r2SCAN gives Y3ThCu8 (Pmm2) a volume of the unit cell of 215.5 Å³, a number of atoms in the cell of 12 and a volume per atom of 17.96 Å³. r2SCAN predicts that TbTiGe (I4/mmm) has a volume of the unit cell (Z = 4) of 254.9 Å³. r2SCAN+D3 predicts that Li$_2$BeH$_4$ (Fd$\bar{3}$m) has a volume of the unit cell (56 atoms) of 398.2 Å³. PET-OMat-S (machine-learned potential) gives Ta2RhAuCo2Cd2 (P-4m2) a volume of the unit cell of 254.6 Å³ and a number of formula units Z of 2. r2SCAN predicts that D023 TiAl$_3$ (I4/mmm) has a volume of the unit cell (16 atoms) of 248.4 Å³. MACE-MPA-0+D3(BJ) (machine-learned potential) predicts that YSc$_2$In$_2$N$_5$ (Immm) has a volume of the unit cell (20 atoms) of 248.8 Å³. r2SCAN gives MgCd2ZnTeS3 (Cm) a volume of the unit cell (16 atoms) of 406.3 Å³. r2SCAN+U gives PrVO$_3$ (P2$_1$/c) a volume of the unit cell (20 atoms) of 240.8 Å³.